First-principles data

1. nickeline (NiAs), -0.75% uniaxial strain along [0001]: PBEsol average lateral strain 0.248 %